Simulation summary

K₃Cu₄S₈ (Imm2, orthorhombic)
functional: r²SCAN
unit cell volume: 909.6 Å³
number of atoms in the cell: 30
volume per atom: 30.32 Å³